First-principles data

Formula & Symmetry & Case & Theory & V/N [Å3/atom] \\
\hline
Sn0.257Ba0.743Te & Fm-3m & random alloy & r2SCAN+rVV10 & 41 \\
Sr$_2$FePaO$_6$ & Fm$\bar{3}$m & - & r2SCAN+U & 14 \\